{"compound": "Ag2SiTe2Se", "space_group": "Cmc21", "method": "r2SCAN + SOC", "remark": "The undoped crystal's own electrons and holes change the coefficient by 10 μV/K or more up to 10¹⁸ per cm³ at 600 K and up to 10¹⁹ at 900 K, and the second set's often at heavier doping and lower temperature too. Those values hang on the gap, and on giving electrons and holes the same relaxation time. r2SCAN usually makes a gap too narrow. HSE06 gives these bands a gap of 1.03 eV", "a-axis Seebeck coefficient α_a (undoped, T = 600 K) [μV K⁻¹]": -29, "a-axis Seebeck coefficient α_a (undoped, T = 900 K) [μV K⁻¹]": 97, "S_b (undoped, 600 K) [μV K⁻¹]": -362, "S_b (undoped, 900 K) [μV K⁻¹]": -155, "Seebeck coefficient along c at zero doping and T = 600 K [μV K⁻¹]": -497, "Seebeck coefficient along c at zero doping and T = 900 K [μV K⁻¹]": -309}
{"compound": "monoclinic ZrO2", "space_group": "P21/c", "system": "Al on Zr's site next to Ga on Zr's site", "method": "r²SCAN", "ΔE relative to the closest pair (lowest found, q = -2, d = 4.56 Å) [eV]": 0.13}
{"compound": "Ag3SO4F", "space_group": "P-43m", "system": "Na substituting for Ag, 1 in 12", "method": "r2SCAN+D4", "energy of substitution [eV]": -3.5}
{"compound": "Ag₂BaF₆", "space_group": "C2/c, no. 15", "method": "r²SCAN", "⟨μ_spin(Ag)⟩ including induced moments [μ_B]": 1}
{"compound": "Sr4Zr3O10", "space_group": "I4/mmm", "method": "r²SCAN", "formation energy per atom [eV/atom]": -3.5}
{"compound": "BaFO₄Ru", "space_group": "P1̄, no. 2", "system": "(021) facet, O termination above O, O, O and BaRuF, from the bulk band edges", "method": "r²SCAN", "surface EA [eV]": 5.4}
{"compound": "VRh3", "space_group": "Pm-3m", "system": "at 300 K", "method": "r²SCAN", "remark": "metallic, and in good metals electrons carry most of the heat; the lattice part leaves out scattering by electrons, so may be too high", "Wiedemann–Franz estimate of κ_e at room temperature [W/m·K]": 70, "lattice contribution to the thermal conductivity [W/m·K]": 17, "lattice contribution to thermal conductivity in the isotopically pure limit [W/m·K]": 17, "phonon thermal conductivity for a grain size of 100 nm [W/m·K]": 14, "thermal diffusivity due to phonons [mm²/s]": 6.0, "ρc_v [MJ/(m³ K)]": 2.89, "anharmonic phonon linewidth as a percentage of phonon frequency (weighted by heat capacity)": 0.72}
{"compound": "amorphous aluminum silicon boron yttrium oxide (Si/(Al+Si+B+Y) = 0.26, B/(Al+Si+B+Y) = 0.1, Y/(Al+Si+B+Y) = 0.07)", "method": "r2SCAN+rVV10", "remark": "a learned potential made the glass", "density [g/cc]": 2.940, "modulus of elasticity in tension [GPa]": 103.424, "avg. CN of cations": 4.326, "mean bond distance [Å]": 1.787, "formation energy per atom (E_form) [eV/atom]": -3.109}
{"compound": "IrNbRh₂", "space_group": "P4/mmm, no. 123", "method": "r²SCAN", "worst-axis ρ_0λ [×10⁻¹⁶ Ω m²]": 10.6}
{"compound": "SrCl₂·6H₂O", "space_group": "P321, no. 150", "method": "r2SCAN+rVV10", "largest phonon frequency in the Brillouin zone [cm-1]": 3679, "highest zone-center longitudinal optical phonon frequency [cm-1]": 3679, "average phonon frequency ⟨ω⟩ [cm-1]": 1063, "Θ_D from the first moment of the phonon DOS [K]": 2040, "width of the widest forbidden frequency range between phonon bands [cm-1]": 1830, "zero-point energy [meV per atom]": 197.7}
{"compound": "Ag₂Au₃Ge", "space_group": "P2₁/m, no. 11", "method": "r²SCAN", "number of electrons in occupied 4d states per Ag atom": 9.9, "silver 4d band centre (filled states only, Fermi level at zero) [eV]": -4.59, "number of electrons in occupied 5d states per Au atom": 9.7, "gold 5d band centre (filled states only, Fermi level at zero) [eV]": -4.52, "number of electrons in occupied 4s states per Ge atom": 1.8, "germanium 4s band centre (filled states only, Fermi level at zero) [eV]": -8.26}
{"compound": "Mg2AgAu", "space_group": "P4/mmm", "method": "r²SCAN", "worst-axis ρ_0λ [×10⁻¹⁶ Ω m²]": 10.3}
{"compound": "ordered Ba₀.₂₅Sr₀.₂₅Ca₀.₅", "space_group": "Cm, no. 8", "method": "r²SCAN", "Ca–Ca nearest-neighbor distance [Å]": 4.06, "NN Sr–Ca separation [Å]": 4.10, "NN Ba–Ca separation [Å]": 4.11}
{"compound": "Sr2MnHfO6", "space_group": "Fm-3m", "method": "r2SCAN+U", "size of the spin moment per manganese atom with spin-orbit interaction included [μ_B]": 2.56}
{"compound": "H₅Mn₈", "space_group": "P3̄m1, no. 164", "method": "r²SCAN", "density [g/cc]": 6.04, "signed distance to the hull of all other phases (positive above) [meV per atom]": 28, "E_coh [eV/atom]": 2.90, "density of states at the Fermi level [per eV per atom]": 0.40}
{"compound": "amorphous indium zinc germanium oxide (Zn/(In+Zn+Ge) = 0.36, Ge/(In+Zn+Ge) = 0.28)", "method": "r2SCAN with HSE06's shift", "remark": "a learned potential made the glass", "RI at 633 nm": 1.995}